With HSE06 + spin-orbit coupling, we obtain for holes in Ag4HgGe2S7 [Cc] a peak relaxation-time-normalized power factor at 300 K of 7.0 ×10¹⁰ W/(m K² s), a peak relaxation-time-normalized power factor at 600 K of 9.7 ×10¹⁰ W/(m K² s) and a peak relaxation-time-normalized power factor at 900 K of 10 ×10¹⁰ W/(m K² s).
Calculations on valence-band holes in tetragonal Bi2CdSr [I4/mmm] with r²SCAN + spin-orbit coupling (remark: The undoped crystal's own electrons and holes change the coefficient by 10 μV/K or more up to 10²⁰ per cm³ at 300 K, up to 10²¹ at 600 K and up to 10²¹ at 900 K, and the second set's often at heavier doping and lower temperature too. Those values, of which some even have their sign reversed, hang on the overlap, and on giving electrons and holes the same relaxation time. r2SCAN can close a real gap. HSE06 gives these bands no gap) yield a peak relaxation-time-normalized power factor at 300 K of 15 ×10¹⁰ W/(m K² s) and a peak relaxation-time-normalized power factor at 600 K of 2.8 ×10¹⁰ W/(m K² s).